Simulation summary

revPBE+D3 predicts that MgIn2S4 (Imma) (remark: in the model cell's axes, which needn't be the real crystal's) has an elastic constant C11 of 124 GPa, an elastic constant C12 of 37.9 GPa, an elastic constant C13 of 64.7 GPa, an elastic constant C33 of 90.9 GPa, an elastic constant C44 of 38.6 GPa and an elastic constant C66 of 13.0 GPa.